Pm-3m ScAl3(100) on P42/mnm TiO2(100) was studied in r²SCAN+rVV10 with HSE06 band edges (remark: this method failed a lab check: a barrier's change between two metals on one substrate), where its n-type barrier height equals 0.47 eV and its p-type barrier height equals 2.91 eV.
BaAl₂Te₄(100) contacted by Nb₅Se₄(110) was studied in r²SCAN+rVV10 with HSE06 band edges (remark: this method failed a lab check: a barrier's change between two metals on one substrate), where its n-type barrier height equals 0.31 eV and its p-type barrier height equals 1.70 eV.
Within r²SCAN with HSE06 band edges, a film of La on ZnTe(001) (remark: this method failed a lab check: a barrier's change between two contacts on one III–V crystal; this method failed a lab check: a barrier's change between two nitrides or other such compounds on Si or Ge) is found to have an n-type barrier height of 0.251 eV and a p-type barrier height of 1.71 eV.
a film of ZrPd₃ on β-Ga₂O₃(100) was studied in r²SCAN with HSE06 band edges (remark: this method failed its lab check), where its n-type barrier height equals 0.39 eV and its p-type barrier height equals 3.79 eV.
ZnAl₂O₄(110) contacted by Co₂MnSn(110) was studied in r²SCAN+rVV10 with HSE06 band edges (remark: this method failed a lab check: a barrier's change between two metals on one substrate), where its n-type barrier height equals 2.57 eV and its p-type barrier height equals 3.47 eV.
Within r²SCAN+rVV10 with HSE06 band edges, MgS(100) contacted by Pt₃Si(10-1) (remark: this method failed a lab check: a barrier's change between two metals on one substrate) is found to have an n-type barrier height of 1.90 eV and a p-type barrier height of 1.93 eV.
a-LaScO₃ deposited on 4H-SiC was studied in r²SCAN with hybrid band edges (remark: a learned potential made the glass; this method failed a lab check: barrier for electrons), where its conduction band offset (barrier for electrons) equals 0.03 eV.
a-Sc₀.₅Y₀.₅O₁.₀₉N₀.₂₇ deposited on GaN was studied in r²SCAN with hybrid band edges (remark: a learned potential made the glass; this method failed a lab check: barrier for electrons), where its conduction band offset (barrier for electrons) equals 1.062 eV.
Within r²SCAN+rVV10 with HSE06 band edges, InSb(100) contacted by AuSn(10-11) (remark: this method failed a lab check: a barrier's change between two metals on one substrate) is found to have an n-type barrier height of -0.09 eV.
TiAl(101) on Sr-ended SrZrO3(101) (orthorhombic perovskite structure) was studied in r²SCAN+rVV10 with HSE06 band edges, where its n-type barrier height equals 0.99 eV.
a RhTe₂ contact to monolayer SnSe₂ was studied in r²SCAN+rVV10 with HSE06 band edges (remark: this method failed a lab check: a barrier's change between two contacts, against spectra), where its n-type barrier height equals 0.137 eV and its p-type barrier height equals 1.30 eV.
Within r²SCAN with HSE06 band edges, LaIr2 on Si(001) (remark: this method failed its lab check) is found to have an n-type barrier height of 0.49 eV and a p-type barrier height of 0.63 eV.
Within r²SCAN with HSE06 band edges, a film of WC on AlGaN₂(0001) (remark: this method failed its lab check) is found to have an n-type barrier height of 1.97 eV and a p-type barrier height of 2.21 eV.
Within r²SCAN+rVV10 with HSE06 band edges, hexagonal BN(0001) contacted by SrHg(110) (remark: this method failed a lab check: a barrier's change between two metals on one substrate) is found to have an n-type barrier height of 0.853 eV and a p-type barrier height of 4.66 eV.
a film of CoSi on Si(100), with interfacial Pt was studied in r²SCAN with HSE06 band edges (remark: this method failed its lab check), where its n-type barrier height equals 0.77 eV and its p-type barrier height equals 0.35 eV.
Zr₂N₂S(10-10) contacted by Cu(110) was studied in r²SCAN+rVV10 with HSE06 band edges (remark: this method failed a lab check: a barrier's change between two metals on one substrate), where its n-type barrier height equals 0.130 eV and its p-type barrier height equals 1.30 eV.